Calculated properties

Within r2SCAN meta-GGA, Ag2Nb3AsS6 (No. 38) is found to have a volume of the unit cell of 462.0 Å³ and a number of atoms in the cell of 24.
Within DFT (PBE), Sc2In2AlGaN6 (No. 8) is found to have a unit-cell volume of 661.7 Å³, a number of atoms in the cell of 48 and a volume per atom of 13.78 Å³.
BaCu2S2 (I41/amd) was studied in r2SCAN meta-GGA, where its conventional cell volume (20 atoms) equals 500.0 Å³.
Sc2Au3Ag (P4mm) was studied in r2SCAN meta-GGA, where its unit cell volume (6 atoms) equals 110.2 Å³.
Within HSE06 hybrid DFT, MgPb2SnTeS3 (No. 6) is found to have a unit cell volume of 213.9 Å³ and a number of formula units Z of 1.
ZrAlGe (No. 63) was studied in r2SCAN meta-GGA, where its cell volume V (Z = 4) equals 218.9 Å³ and its volume per atom equals 18.24 Å³.
WTi3Si4 (No. 25) was studied in DFT (PBE), where its cell volume (8 atoms) equals 119.3 Å³.
Within r2SCAN meta-GGA, CdO (Fm-3m) is found to have a conventional cell volume of 105.5 Å³, a number of formula units Z of 4 and a volume per atom of 13.18 Å³.
Within r2SCAN meta-GGA, FrKLuAgCl6 (No. 216) is found to have a volume of the unit cell (40 atoms) of 1188 Å³ and a volume per atom of 29.71 Å³.
Within r2SCAN meta-GGA, CsKBe2Br6 (No. 8) is found to have a volume of the conventional unit cell of 647.2 Å³, a number of formula units Z of 2 and a volume per atom of 32.36 Å³.
Within vdW-DF-cx, trimagnesium dinitride (Mg3N2) (No. 167) is found to have a conventional cell volume (hexagonal axes) of 373.3 Å³ and a number of atoms in the cell of 30.
Within DFT (PBE), Ag2ClBr (Amm2) (remark: doubtful: it relaxed to a cell whose proportions differ from the given one's by over 8%) is found to have a cell volume (8 atoms) of 190.9 Å³.
Within DFT-LDA, HfZrCu2 (No. 99) is found to have a volume of the conventional unit cell of 63.34 Å³ and a number of formula units Z of 1.
Within r2SCAN meta-GGA, bismuth oxyselenide (Bi2O2Se) (No. 139) is found to have a volume of the conventional unit cell of 186.6 Å³ and a number of atoms in the cell of 10.
Within DFT-LDA, PtNiO4 (No. 12) is found to have a cell volume of 123.2 Å³ and a number of atoms in the cell of 12.
Within HSE06 hybrid DFT, Ba2GaGeP (P21/m) is found to have a cell volume V (Z = 2) of 326.9 Å³.
Within r2SCAN meta-GGA, Y4SiN4 (Cmcm) is found to have a unit cell volume (36 atoms) of 533.5 Å³ and a volume per atom of 14.82 Å³.
Within r2SCAN meta-GGA, strontium gallium sulfide (SrGa2S4) (No. 97) is found to have a cell volume V of 333.1 Å³ and a number of formula units Z of 2.
CsAcPo2 (No. 166) was studied in r²SCAN+rVV10, where its cell volume (hexagonal axes, Z = 3) equals 577.3 Å³ and its volume per atom equals 48.11 Å³.
carbon ditelluride (CTe2) (No. 60) was studied in PET-OMAD-S+D3(BJ) (machine-learned potential), where its unit cell volume equals 296.4 Å³ and its number of atoms in the cell equals 12.
ScMg3Ir8 (No. 156) was studied in r2SCAN meta-GGA, where its unit cell volume (Z = 1) equals 195.1 Å³.
Within r²SCAN+rVV10, Ba4P6N12S (I-43m) is found to have a unit cell volume of 727.7 Å³ and a number of formula units Z of 2.
ordered Hg0.5Zn0.5GeTe2 (No. 12) was studied in PET-OMat-S (machine-learned potential), where its unit-cell volume (16 atoms) equals 433.9 Å³.
Within MS-PBEl, Ba2LaPt3Sn3 (No. 155) is found to have a cell volume (hexagonal axes, 27 atoms) of 751.3 Å³.
Within DFT (PBEsol), 2H-AgInO2 (P63/mmc) is found to have a volume of the conventional unit cell (Z = 2) of 117.3 Å³ and a volume per atom of 14.66 Å³.
Ta2Nb2BeB3 (No. 25) was studied in r2SCAN meta-GGA, where its volume of the conventional unit cell equals 93.52 Å³ and its number of atoms in the cell equals 8.
GaAl2P3 (No. 119) was studied in GFN1-xTB (tight binding), where its unit cell volume equals 261.1 Å³ and its number of formula units Z equals 2.
Within r2SCAN meta-GGA, iridium (Ir) is found to have a conventional cell volume (4 atoms) of 57.17 Å³.
Within DFT (PBEsol), Zn3As2 (Pn-3m) is found to have a volume of the conventional unit cell (10 atoms) of 198.9 Å³.
SrVCoP2 (I-4m2) was studied in r2SCAN meta-GGA, where its volume of the unit cell equals 178.5 Å³ and its number of formula units Z equals 2.
GaB2P3 (No. 156) was studied in DFT (PBEsol), where its cell volume V equals 84.80 Å³ and its number of atoms in the cell equals 6.
Within r2SCAN meta-GGA, ScGaO3 (C2/m) is found to have a volume of the conventional unit cell of 236.0 Å³ and a number of formula units Z of 4.